Calculated properties

- La4Rh8P9 (Cmcm): r2SCAN nearest neighbours (P–P) 2.09 Å, nearest neighbours (Rh–P) 2.30 Å, nearest neighbours (La–P) 2.89 Å, nearest neighbours (La–Rh) 3.13 Å